Slack's formula on r²SCAN's elastic constants predicts that Y<sub>4</sub>Zr<sub>3</sub>O<sub>12</sub> (space group No. 1) has a lattice thermal conductivity estimated with the Slack equation at 300 K of 7.0 W/(m K). Slack's formula on r²SCAN's elastic constants gives Ca<sub>6</sub>HfS<sub>8</sub> (space group No. 225) a lattice thermal conductivity estimated with the Slack equation at 300 K of 7.7 W/(m K). Slack's formula on r²SCAN+U's elastic constants predicts that Mn<sub>16</sub>GeSi<sub>15</sub>O<sub>48</sub> (space group No. 1) has a lattice thermal conductivity estimated with the Slack equation at 300 K of 1.9 W/(m K).